DFT results

With HSE06, we obtain for Zr₂Au₂C [R3̄m, #166] a formation energy per atom of -0.64 eV per atom.

With r2SCAN+U, we obtain for Ra2V3HP6O22 [P-1] a formation energy per atom of -2.68 eV per atom.

Calculations on BaSrNiO4 [I4mm] with r2SCAN+U yield a formation energy per atom of -2.12 eV per atom.

Calculations on Sr₂AgAu₃Sb₄ [P4̄m2, #115] with r2SCAN+rVV10 yield a formation energy per atom of -0.56 eV per atom.

Calculations on CaIn4 [C2/m] with r2SCAN yield a formation energy per atom of -0.35 eV per atom.

With MS1, we obtain for LaMnFeSn₂ [I4̄m2, #119] (remark: not the ground state; doubtful: it includes the strain energy of another functional's geometry) a formation energy per atom of -0.36 eV per atom.

Calculations on YPdSi₂ [Cmcm, #63] with r2SCAN yield a formation energy per atom of -0.85 eV per atom.

Calculations on CoTi₂Se₄ [C2/m, #12] with PBEsol yield a formation energy per atom of -0.98 eV per atom.